Simulation summary

formula; space group; theory; result
MnTi2S6; C2/m; r2SCAN+rVV10 shifted to the HSE06 gap; "calculated absorption onset relative to the band gap 0.36 eV; photon energy at which the direct absorption coefficient reaches 10 μm⁻¹ 1.16 eV; 589 nm absorption coefficient due to k-conserving transitions 34 per μm; photovoltaic efficiency limit of a 0.5 μm film from direct optical transitions 15.4 %"
TaSe2; C2/m; r2SCAN+rVV10 shifted to the HSE06 gap; "calculated absorption onset relative to the band gap 0.26 eV; photon energy at which the direct absorption coefficient reaches 10 μm⁻¹ 1.46 eV; 589 nm absorption coefficient due to k-conserving transitions 45 per μm; photovoltaic efficiency limit of a 0.5 μm film from direct optical transitions 14.7 %"
CrLuSr₂O₆; C2/m; r2SCAN+U shifted to the HSE06 gap; "calculated absorption onset relative to the band gap 0.23 eV; photon energy at which the direct absorption coefficient reaches 10 μm⁻¹ 1.78 eV; 589 nm absorption coefficient due to k-conserving transitions 7.7 per μm; photovoltaic efficiency limit of a 0.5 μm film from direct optical transitions 23.4 %"
CrSrN₂; P2₁/c; r2SCAN shifted to the HSE06 gap; "calculated absorption onset relative to the band gap 0.08 eV; photon energy at which the direct absorption coefficient reaches 10 μm⁻¹ 1.37 eV; photovoltaic efficiency limit of a 0.5 μm film from direct optical transitions 30.6 %"
C₂₄H₄₀CoN₂Si₂; P1̄; r2SCAN+rVV10 shifted to the HSE06 gap; "calculated absorption onset relative to the band gap 1.53 eV; photon energy at which the direct absorption coefficient reaches 10 μm⁻¹ 3.86 eV; 589 nm absorption coefficient due to k-conserving transitions 0.00 per μm; photovoltaic efficiency limit of a 0.5 μm film from direct optical transitions 1.0 %"
cadmoselite (CdSe); -; r2SCAN+rVV10 shifted to the HSE06 gap; "calculated absorption onset relative to the band gap 0.04 eV; photon energy at which the direct absorption coefficient reaches 10 μm⁻¹ 3.04 eV; 589 nm absorption coefficient due to k-conserving transitions 5.3 per μm; photovoltaic efficiency limit of a 0.5 μm film from direct optical transitions 29.1 %"
CrBi₂Tl₃S₆; C2/m; r2SCAN+rVV10 shifted to the HSE06 gap; "calculated absorption onset relative to the band gap 0.33 eV; photon energy at which the direct absorption coefficient reaches 10 μm⁻¹ 1.96 eV; 589 nm absorption coefficient due to k-conserving transitions 13 per μm; photovoltaic efficiency limit of a 0.5 μm film from direct optical transitions 23.4 %"
PaTlNa₂Te₄; P2/m; r2SCAN+rVV10 shifted to the HSE06 gap; "calculated absorption onset relative to the band gap 0.60 eV; photon energy at which the direct absorption coefficient reaches 10 μm⁻¹ 2.06 eV; 589 nm absorption coefficient due to k-conserving transitions 11 per μm; photovoltaic efficiency limit of a 0.5 μm film from direct optical transitions 16.9 %"